Calculations on Sc2IrSi3 (Cm, no. 8) with DFT (r2SCAN) yield a R at λ = 450 nm of 50 %, a R at λ = 550 nm of 52 %, a R at λ = 633 nm of 57 % and a R at λ = 650 nm of 57 %.
Calculations on NaSr3 (Pm-3m) with DFT (r2SCAN) yield a G of 4 GPa and an elastic modulus of 11 GPa.
With r2SCAN+rVV10 with HSE06 band edges, we obtain for the monoclinic Pb2O3(10-1)/hexagonal BeO(10-10) heterojunction a barrier height for holes going from Pb2O3 to BeO of 1.69 eV and a barrier height for electrons going from BeO to Pb2O3 of -5.91 eV.
Calculations on P-1 HfZrO4(001) on Im-3m Fe(110) with r2SCAN+rVV10 (remark: this method missed its lab check) yield a bulk static dielectric constant of the film material along the film normal of 15.5 and a high-frequency relative permittivity ε_∞ of the film's bulk crystal along the interface normal of 4.53.
Calculations on V2SnPtS8 (P3m1, no. 156) with PBEsol+U+SOC yield a net spin moment of 0.17 μB/atom.
Calculations on C7H4N3OTl (P-1, no. 2) with r2SCAN+SOC yield a SOC-induced valence-band spin splitting of 0.00 meV, a linear spin-splitting coefficient for holes of 0.00 eV Å, a spin-splitting energy ΔE (CB) of 0.00 meV and a spin-splitting coefficient α for conduction electrons of 0.00 eV Å.
With r2SCAN+rVV10, we obtain for BaCuAl (P4/nmm) a CIE 1976 lightness of 78, an a* coordinate in CIELAB color space of 6, a CIE b* of 5 and a chroma C* of 8.
Calculations on Mn4P6N12S (I-43m, no. 217) with DFT (r2SCAN) yield a density-of-states mass of conduction electrons of 4.7 m0, a 300 K effective density of conduction-band states N_C of 2.6e+20 per cm³, an energy difference from the first conduction band to the next with the same spin of 0.07 eV, a hole eff. mass of 2.5 m0, a DOS effective mass m*_DOS (holes) of 3.8 m0 and a valence band effective density of states N_v at 300 K of 1.9e+20 per cm³.
Calculations on lanthanum at the mercury position (LaHg) in Mg2HgS3 (Fdd2, no. 43) with hybrid DFT (HSE06) yield a (+1/0) thermodynamic transition level above the valence band edge of 2.70 eV and a (+1/0) thermodynamic transition level below the conduction band edge of 0.04 eV.
Calculations on the cubic KMgF3(110)/cubic SrTiO3(110) heterojunction, fit 2 with r2SCAN+rVV10 with HSE06 band edges yield a barrier height for holes going from KMgF3 to SrTiO3 of -3.36 eV and a barrier height for electrons going from SrTiO3 to KMgF3 of 3.10 eV.
Calculations on Y3In3HfSe8 (R-3m, no. 166) with r2SCAN+rVV10 yield a principal EFG component V_zz at the Y site of 1.54 ×10²¹ V/m², a quadrupole asymmetry parameter for yttrium of 0.55, a principal EFG component V_zz at the In site of -2.77 ×10²¹ V/m², a quadrupole asymmetry parameter for indium of 0.15, a size of the In NMR quadrupolar coupling C_Q of 51.6 MHz and a highest In NQR frequency of 8.59 MHz.
With OFR2, we obtain for MgScCu4 (F-43m, no. 216) a DOS within ~0.2 eV of E_F of 0.514 states/eV per atom.
With r2SCAN+U, we obtain for the CoSnF6 (01-12) surface (R-3, no. 148) (top layer a half-occupied layer of F, then 2 F and CoSn) a calculated surface bandgap E_g of 3.33 eV.
Calculations on Zr3Rh4Si4 (Immm) with DFT (r2SCAN) yield a bulk modulus B_0 of 198 GPa.
Calculations on EuCu3Mn4O12 (Im-3, no. 204) with r2SCAN+U yield a V/N of 9.6 A^3/atom.
With r2SCAN+rVV10, we obtain for KTl2BiCl6 (R3, no. 146) an average Bader volume of K of 20.5 Å3, an average Bader volume of Tl of 34.9 Å3, an average Bader volume of Bi of 20.4 Å3 and an average Bader volume of Cl of 34.6 Å3.
With DFT (r2SCAN), we obtain for the ilmenite-type NaMnCl3 (10-11) surface (5.4 Å film) a γ_surf of 0.27 J m-2.
Calculations on the Pb3P2S8 (110) surface (P2_13, no. 198) (top layer S, then a half-occupied layer of Pb2S4, S, P, S, Pb, Pb and S) with r2SCAN+rVV10 yield a γ_surf of 0.37 J m-2.
Calculations on Y4CO (P2/m, no. 10) with r2SCAN+rVV10 yield a NN Y–C separation of 2.44 Å and a NN Y–O separation of 2.45 Å.
With r2SCAN+rVV10, we obtain for Sr5Si2P6 (Pbam, no. 55) an rms displacement u_rms of P along [100] at T = 298 K of 0.086 Å, a P rms displacement from equilibrium along b, ⟨u_b²⟩^(1/2), at 298 K of 0.088 Å and an rms displacement of P along c at 298 K of 0.092 Å.
With DFT (r2SCAN), we obtain for Ba2ScO3F (P4/nmm, no. 129) a V/N of 16.7 A^3/atom.
With r2SCAN+rVV10, we obtain for BaAg2SiTe3Se (P1) a NN Si–Se separation of 2.28 Å, a NN Si–Te separation of 2.51 Å, a NN Ag–Se separation of 2.65 Å, a NN Ag–Te separation of 2.71 Å and a NN Ba–Se separation of 3.47 Å.
With r2SCAN+rVV10, we obtain for C8H16N2O12Se2V2 (P-1) a principal EFG component V_zz at the N site of -2.29 ×10²¹ V/m², a quadrupole asymmetry parameter for nitrogen of 0.13, a size of the N NMR quadrupolar coupling C_Q of 1.13 MHz, a highest N NQR frequency of 0.886 MHz, a principal EFG component V_zz at the V site of 3.70 ×10²¹ V/m² and a quadrupole asymmetry parameter for vanadium of 0.13.
With hybrid DFT (HSE06), we obtain for NaZnSeH (R-3m, no. 166) a calculated minimum direct energy gap of 3.296 eV.